Calculated properties

formula & symmetry & functional & result \\
\hline
MgCoNi2B2 & P6222 & DFT-r2SCAN & volume of the conventional unit cell 175.5 Å³; number of atoms in the cell 18; volume per atom 9.750 Å³ \\
AuSnAs & R3m & DFT-PBEsol & cell volume V (hexagonal axes) 260.3 Å³; number of atoms in the cell 9; volume per atom 28.92 Å³ \\
Cu2NiSn & Amm2 & PET-OMAD-S (machine-learned potential) & unit cell volume (Z = 4) 212.2 Å³ \\
NbAl & Cmmm & PET-OMat-S (machine-learned potential) & unit cell volume 203.6 Å³; number of formula units Z 6 \\